C11H10N2 [P-1] was studied in r²SCAN+rVV10, where its rigidity modulus equals 5.2 GPa, its Young's modulus (Y) equals 13.6 GPa, its negative ratio of transverse to axial strain equals 0.31, its crystal density equals 1.33 g/cm^3, its bulk modulus B equals 10.9 GPa and its Ranganathan–Ostoja-Starzewski anisotropy index equals 6.3. Within r²SCAN+rVV10, Ti4Sb2S11 [P3] is found to have a ΔHf of -1.11 eV/atom.